Computed values

Crystal, Symmetry, Method, Total spin moment per formula unit [μB]
CsGdO2, R-3m, DFT-r2SCAN, 0.00
tetragonal spinel CuCr2O4, -, DFT-r2SCAN, 0.00